{"formula": "Sr₂BiVO₆", "sg": "#36", "xc": "r²SCAN", "cell volume (Z = 4) [Å³]": 662.0}
{"formula": "K₄IrO₄", "sg": "#12", "xc": "r²SCAN", "volume of the conventional unit cell [Å³]": 340.6, "number of formula units Z": 2, "volume per atom [Å³]": 18.92}
{"formula": "WMoGeSi₃", "sg": "#38", "xc": "MACE-MPA-0 (machine-learned potential)", "volume of the unit cell [Å³]": 167.5, "number of atoms in the cell": 12, "volume per atom [Å³]": 13.95}
{"formula": "Cr₅Sb₄", "sg": "#87", "xc": "r²SCAN", "unit cell volume (Z = 2) [Å³]": 375.1, "volume per atom [Å³]": 20.84}
{"formula": "RbCs2As", "sg": "Fm-3m", "xc": "SevenNet-l3i5 (machine-learned potential)", "unit cell volume [Å³]": 701.5, "number of formula units Z": 4, "volume per atom [Å³]": 43.84}
{"formula": "CsCuO", "sg": "#63", "xc": "PBE+U+D3", "cell volume V (Z = 4) [Å³]": 318.5}
{"formula": "Nb₂TaMo", "sg": "#225", "xc": "MS0", "unit-cell volume [Å³]": 272.7, "number of atoms in the cell": 16}
{"formula": "LiCr₂Mo₃O₁₂", "sg": "#2", "xc": "r2SCAN+U", "conventional cell volume [Å³]": 492.1, "number of formula units Z": 2, "volume per atom [Å³]": 13.67}
{"formula": "Sc₅Ga₂Ge₂", "sg": "#64", "xc": "r²SCAN", "unit-cell volume [Å³]": 728.6, "number of atoms in the cell": 36, "volume per atom [Å³]": 20.24}
{"formula": "Ba2ZnF8", "sg": "C2/m", "xc": "r²SCAN", "unit cell volume (Z = 2) [Å³]": 323.8}
{"formula": "Ba₂MgH₆", "sg": "#225", "xc": "HSE06", "unit-cell volume (36 atoms) [Å³]": 524.2, "volume per atom [Å³]": 14.56}
{"formula": "hcp Y", "sg": "P63/mmc", "xc": "r²SCAN", "conventional cell volume (2 atoms) [Å³]": 66.89, "volume per atom [Å³]": 33.45}
{"formula": "SnGe2", "sg": "C2/m", "xc": "r²SCAN", "cell volume (12 atoms) [Å³]": 320.3}
{"formula": "C2ClNO", "sg": "P-1", "xc": "PBEsol+D3(BJ)", "unit cell volume [Å³]": 167.7, "number of formula units Z": 2, "volume per atom [Å³]": 16.77}
{"formula": "α-TiPd", "xc": "optB86b-vdW", "unit cell volume (Z = 2) [Å³]": 61.40, "volume per atom [Å³]": 15.35}
{"formula": "Y₅ZrZn₆", "sg": "#71", "xc": "PBEsol", "unit cell volume [Å³]": 504.4, "number of formula units Z": 2, "volume per atom [Å³]": 21.01}
{"formula": "Zn₄In₂Te₅", "sg": "#141", "xc": "r2SCAN+rVV10", "unit cell volume (44 atoms) [Å³]": 1340}
{"formula": "Rh₄CoNiZn₆", "sg": "#139", "xc": "PBEsol", "cell volume [Å³]": 302.7, "number of formula units Z": 2}
{"formula": "ZnPbAsSb", "sg": "#24", "xc": "LDA", "unit cell volume (Z = 4) [Å³]": 458.9}
{"formula": "BiScO4", "sg": "P2/c", "xc": "r²SCAN", "unit cell volume (Z = 2) [Å³]": 151.4}
{"formula": "Hf₂CrIr", "sg": "#123", "xc": "r²SCAN", "unit cell volume [Å³]": 68.03, "number of atoms in the cell": 4}
{"formula": "MgZn₄S₅", "sg": "#160", "xc": "LDA", "cell volume V (hexagonal axes, 30 atoms) [Å³]": 590.3}
{"formula": "RuAsP", "sg": "#10", "xc": "r²SCAN", "unit cell volume (Z = 2) [Å³]": 94.32, "volume per atom [Å³]": 15.72}
{"formula": "CuCd₂InSe₄", "sg": "#8", "xc": "r2SCAN+rVV10", "unit-cell volume [Å³]": 419.8, "number of formula units Z": 2}